compound & space group & case & method & result \\
\hline
Y4MnZn intermetallic & P-1 & - & DFT (r2SCAN) & avg. Bader vol. (Y) 23.2 Å³; avg. Bader vol. (Mn) 31.0 Å³; avg. Bader vol. (Zn) 36.6 Å³ \\
AuCu3-type YSn3 & - & (110) facet, half a layer of Sn termination above YSn & DFT (r2SCAN) & work function φ 4.2 eV \\